tetragonal AgGaSnSe4 (silver gallium tin selenide) (No. 82) was studied in r2SCAN+rVV10 (remark: without LO-TO splitting), where its highest Γ-point phonon frequency equals 248 cm⁻¹.
orthorhombic La-Pt compound La2Pt3 (No. 71) was studied in r2SCAN, where its elastic modulus c44 equals 15.3 GPa, its elastic modulus c55 equals 31.1 GPa and its elastic modulus c66 equals 32.0 GPa.
Within r2SCAN, AuTl2 (I4/mcm) (remark: the crystal is unstable) is found to have an energy liberated by reaction with solid Al of 0.77 eV per Al atom.
Within r2SCAN+rVV10, a P-on-S substitution (site 1 of 3) in trigonal Cd5Zn3S3Se5 (No. 156) (substituted fraction x = 1/9) is found to have an energy of substitution of 2.4 eV.